First-principles data

r2SCAN+U gives CsIn2MoF8 in P-1 an energy above hull of 64 meV/atom and a density of 4.21 g/cm³.

DFT (r2SCAN) predicts that a gallium substitutional on boron (9-fold site) in monoclinic B4 Ba2 Pd5 in C2/m (1 in every 12 substituted) has a density of states within about 0.4 eV of the Fermi level of 0.289 states/eV per atom.

r2SCAN+rVV10 predicts that monoclinic Li3 Pa1 Te6 V2 in C2/m has a volume of 25.1 Å³ per atom.

HSE06 + SOC predicts that electrons as charge carriers in β-SrAl2O4 in P6_3 has a Seebeck coefficient at 900 K (doping 1e+18 per cm³) of -527 μV/K, a Seebeck coefficient at 900 K (doping 1e+19 per cm³) of -331 μV/K and a Seebeck coefficient at 900 K (doping 1e+20 per cm³) of -150 μV/K.

PBEsol+DMFT at 600 K with a fixed double counting gives hexagonal Co1 Zn1 in P-6m2 a magnetic ions' share of the states at the poorer edge of the gap by DMFT, taken as 0 if there is no gap or a wide band sets it of 0.00 %.

r2SCAN+rVV10 predicts that Co2AlSi2 (01-11) on top of Si3Ge (112) [diamond structure (110)] (remark: this method failed a lab check: work of separation) has a work of separation of 2.59 J/m².

DFT (r2SCAN) gives orthorhombic Ca1 Ga1 La2 in Cmcm an electrons outside the atoms per formula unit of 0.20.

DFT (r2SCAN) gives triclinic Cl6 Ge1 In1 Rb1 in P-1 a formation energy of -1.45 eV per atom.

r2SCAN+rVV10 predicts that triclinic F6 O2 P1 Sb1 in P-1 has a nearest neighbours (P–O) of 1.50 Å, a nearest neighbours (P–F) of 1.51 Å and a nearest neighbours (Sb–F) of 1.86 Å.

r2SCAN+U shifted to the HSE06 gap gives rhombohedral Ce1 Cs1 I6 In2 in R3 a refractive index at 589 nm (across c) of 2.02 and a refractive index at 589 nm (along c) of 2.01.

MACE-MPA-0 (machine-learned potential) gives orthorhombic Cu5 Ga1 in Cmmm a lowest optical phonon at the zone centre (negative if imaginary) of 131.7 cm⁻¹.

DFT (r2SCAN) predicts that SrPt2In2 in C2/m has a colour CIELAB (L*) of 82, a colour CIELAB (a*) of 0.00, a colour CIELAB (b*) of 10 and a colour CIELAB (C*) of 10.